Simulation summary

r²SCAN+rVV10 predicts that Li2C2O4·10H2O [C2/m, no. 12] has a total magnetic moment per atom of 0.00 μB/atom.
r²SCAN+rVV10 predicts that Tl3CdPu2S6 [C2/m] has a total magnetic moment per atom of 0.00 μB/atom.
r²SCAN+rVV10 predicts that rubidium actinium uranium selenide (Rb3Ac2USe6) [C2/m, no. 12] has a total magnetic moment per atom of 0.25 μB/atom.
r²SCAN+rVV10 gives titanium oxide (TiO2) [Pn-3m, no. 224] a total magnetic moment per atom of 0.00 μB/atom.
AM05 predicts that yttrium vanadium copper telluride (YVCu2Te4) [P2/m, no. 10] has a total magnetic moment per atom of 0.26 μB/atom.
r2SCAN predicts that G-phase Ta6Fe16Si7 has a total magnetic moment per atom of 0.00 μB/atom.
r²SCAN+U gives calcium cobalt niobium oxide (Ca3CoNb2O9) [P21/c, no. 14] a total magnetic moment per atom of 0.00 μB/atom.
r2SCAN gives zirconium titanium nitride (Zr2TiN3) [Immm, no. 71] a total magnetic moment per atom of 0.00 μB/atom.
r²SCAN+U gives MgSi(BO3)2 [R-3] a total magnetic moment per atom of 0.00 μB/atom.
r²SCAN+SOC gives MoPt3 [Pm-3m] a total magnetic moment per atom of 0.51 μB/atom.
r²SCAN+rVV10 predicts that C24H24Cl6Cu2N4O8 [P-1, no. 2] has a total magnetic moment per atom of 0.00 μB/atom.
r²SCAN+rVV10 gives gadolinium indium telluride (GdInTe2) [R-3m, no. 166] a total magnetic moment per atom of 0.00 μB/atom.
r2SCAN predicts that lanthanum cobalt palladium germanide (LaCoPdGe2) [I-4m2, no. 119] has a total magnetic moment per atom of 0.00 μB/atom.
HSE06 gives CuAl2AsSe2 [I-4m2, no. 119] a total magnetic moment per atom of 0.00 μB/atom.
r2SCAN gives the Ba-Cd-Ga compound BaCdGa3 [I-4m2, no. 119] a total magnetic moment per atom of 0.00 μB/atom.
r2SCAN predicts that Cs2Na3WAs3Se [P21/c, no. 14] has a total magnetic moment per atom of 0.00 μB/atom.
r2SCAN gives the Zr-Co-Cd compound ZrCo4Cd [F-43m, no. 216] a total magnetic moment per atom of 0.97 μB/atom.
r2SCAN predicts that K2Ge2TaNbO10 [P-1, no. 2] has a total magnetic moment per atom of 0.00 μB/atom.
r²SCAN+U predicts that thallium uranium fluoride (Tl2UF7) [C2/c, no. 15] has a total magnetic moment per atom of 0.00 μB/atom.
r²SCAN+rVV10 predicts that FeNb3Te6 [P6322] has a total magnetic moment per atom of 0.00 μB/atom.
r2SCAN predicts that BiSbTe3 [Pnma] has a total magnetic moment per atom of 0.00 μB/atom.
PBEsol gives Pt7Ni5 [Pmm2] (-1% biaxial strain in the (010) plane) a total magnetic moment per atom of 0.42 μB/atom.
r2SCAN gives cobalt nickel indium antimonide (CoNiInSb) [Pmma, no. 51] ((100)-plane biaxial strain: -1.5%) a total magnetic moment per atom of 0.23 μB/atom.
r2SCAN gives the Y-Co-Zn compound Y4CoZn [C2/c, no. 15] a total magnetic moment per atom of 0.00 μB/atom.
r2SCAN gives TaFeAl [Imma] a total magnetic moment per atom of 0.00 μB/atom.
r2SCAN gives the Mo-Ni-Pt compound MoNiPt2 [I4/mmm, no. 139] a total magnetic moment per atom of 0.09 μB/atom.
r²SCAN+rVV10 predicts that lithium calcium bromide (Li2CaBr4) [I4/mmm, no. 139] has a total magnetic moment per atom of 0.00 μB/atom.
r2SCAN predicts that calcium palladium platinum oxide (CaPd2PtO6) [Cmmm, no. 65] has a total magnetic moment per atom of 0.00 μB/atom.
r²SCAN+U gives cesium thallium iron fluoride (Cs2TlFeF6) [Fm-3m, no. 225] a total magnetic moment per atom of 0.00 μB/atom.
r²SCAN+rVV10 predicts that a (110) slab of Ti-Ag-Al compound TiAg2Al [P4/mmm, no. 123] (8.4 Å thick) has a total magnetic moment per atom of 0.39 μB/atom.
r²SCANh gives LiVS2 [P-3m1] (remark: the magnetic order is undecided) a total magnetic moment per atom of 0.00 μB/atom.
PBEsol predicts that In2GeSe [I-42d] has a total magnetic moment per atom of 0.00 μB/atom.